[r2SCAN meta-GGA] Cs3BeF5 (I4/mcm): shear modulus = 12.1 GPa, Young's modulus = 31.7 GPa, Poisson ratio = 0.31, density = 4.53 g/cm³, hydrostatic bulk modulus = 27.4 GPa, universal anisotropy index = 0.28
[SevenNet-l3i5 (machine-learned potential)] MgCo2B2 (I4/mmm): bulk modulus = 177 GPa
[HSE06 + spin-orbit coupling] Bi1 O4 Ta1 (I4_1/a, No. 88), mobile electrons: highest power factor over relaxation time (300 K) = 21 ×10¹⁰ W/(m K² s), highest power factor over relaxation time (600 K) = 32 ×10¹⁰ W/(m K² s), highest power factor over relaxation time (900 K) = 36 ×10¹⁰ W/(m K² s)
[HSE06 hybrid DFT] non-crystalline germanium-oxygen (33.3 at.% Ge and 66.7 at.% O), O self-interstitial (O_i), site mean, ε_F = ε_VBM, chemical potential taken from the total energy of the O2 molecule (remark: this method failed its lab check; a learned potential made the glass): formation energy (charge +1) = -0.43 eV, formation energy (charge 0) = 1.16 eV, formation energy (charge -1) = 4.87 eV, formation energy (charge -2) = 7.87 eV
[r2SCAN with HSE06 band edges] Na3As-type Li3P, Si incorporated on the P sublattice (Si_P): transition level above valence band (+1/0) = 0.25 eV, transition level below conduction band (+1/0) = 1.05 eV, transition level above valence band (0/-1) = 0.82 eV, transition level below conduction band (0/-1) = 0.48 eV
[r2SCAN meta-GGA] Ga3 Pd2 Sc3 (P-62m, No. 189): colour CIELAB (L*) = 80, colour CIELAB (a*) = 0.00, colour CIELAB (b*) = 6, colour CIELAB (C*) = 6
[r2SCAN with HSE06 band edges] GaAl4P5 (Imm2), Si on Ga's site, in the growth that favours it most: formation energy with Fermi level at valence band top (charge +1) = -1.24 eV, formation energy with Fermi level at valence band top (charge 0) = 0.98 eV, formation energy with Fermi level at valence band top (charge -1) = 3.80 eV
[r2SCAN+rVV10] Au2 Cs1 Rb1 Se2 (Amm2, No. 38): electron density of states mass = 0.72 m_e, effective density of conduction states at 300 K = 1.5e+19 per cm³, distance to the next conduction band = 0.18 eV, hole mass = 0.94 m_e, hole density of states mass = 1.1 m_e, effective density of valence states at 300 K = 2.7e+19 per cm³
[r2SCAN and r2SCAN+rVV10] Hg1 Mg1 Se2 (Pmn2_1, No. 31) (remark: signs depend on the cell's orientation): Pockels coefficient (r13) = 10.9 pm/V, Pockels coefficient (r51) = 9.90 pm/V, Pockels coefficient (r23) = -7.10 pm/V, Pockels coefficient (r42) = -5.54 pm/V, Pockels coefficient (r33) = 0.27 pm/V
[r2SCAN meta-GGA] B3 Ca1 N6 Sr4 (Im-3m, No. 229): interband ε2 (3 eV) = 0.29, interband ε2 (5 eV) = 3.9
[r2SCAN+rVV10] Cd1 Cl8 Ir1 Na2 (P2/m, No. 10): Neel temperature = 9.9 K, mean field temperature = 36 K, Curie Weiss temperature = -28 K, magnon bandwidth = 21 meV, fastest magnon speed = 17 km/s
[r2SCAN meta-GGA] Co1 Rh2 Sn1 (I4/mmm, No. 139): thermal pressure at 300 K (a) = 5.2 MPa/K, thermal pressure at 300 K (b) = 5.2 MPa/K, thermal pressure at 300 K (c) = 6.3 MPa/K
[r2SCAN meta-GGA] C5 Hf1 Ti5 (C2/m, No. 12): states at the Fermi level per eV per atom of its element (Hf 5d) = 0.14, states at the Fermi level per eV per atom of its element (Ti 3d) = 0.58, states at the Fermi level per eV per atom of its element (C 2p) = 0.12
[r2SCAN meta-GGA] Li6 O7 Sn2 (P-1, No. 2): electron effective mass = 0.47 m_e
[DFT-LDA] Lu2SbPO8 (P-42m) (remark: doubtful: it includes the strain energy of another functional's geometry): formation energy = -2.9 eV/atom
[r2SCAN meta-GGA] L11 CoPt: reflectance (450 nm) = 64 %, reflectance (550 nm) = 68 %, reflectance (633 nm) = 71 %, reflectance (650 nm) = 70 %
[HSE06 hybrid DFT] MgAg2SbS4 (I-42m): calculated band gap = 0.0 eV
[r2SCAN meta-GGA] Ag3 O4 P1 (Pmn2_1, No. 31) (remark: signs depend on the cell's orientation): piezoelectric strain coefficient (d15) = 5.6 pC/N, piezoelectric strain coefficient (d24) = 67.5 pC/N, piezoelectric strain coefficient (d31) = 6.5 pC/N, piezoelectric strain coefficient (d32) = 11.8 pC/N, piezoelectric strain coefficient (d33) = -17.1 pC/N
[HSE06 hybrid DFT] Ag2 Ba1 S3 Se1 Sn1 (P1, No. 1), K incorporated on the Ba sublattice (K_Ba): transition level above valence band (0/-1) = 0.04 eV, transition level below conduction band (0/-1) = 1.17 eV
[r2SCAN+rVV10] Br8 Cs1 H2 U1 (P-1, No. 2): mean Bader basin volume (Cs) = 39.0 Å³, mean Bader basin volume (U) = 18.5 Å³, mean Bader basin volume (H) = 5.3 Å³, mean Bader basin volume (Br) = 37.9 Å³
[r2SCAN meta-GGA] La5 N1 Sn3 (P6_3/mcm, No. 193): formation energy = -1.1 eV/atom
[B1WC] C6H18AlCl3N2 (Pnma, No. 62), ε_[100] = +2%, uniaxial: calculated smallest direct gap = 7.364 eV
[DFT (PBEsol)] ScHf2N3 (P-3m1): bulk modulus = 257 GPa
[r2SCAN meta-GGA] La1 Li2 Na1 P2 (P-3m1, No. 164): formation energy = -1.1 eV/atom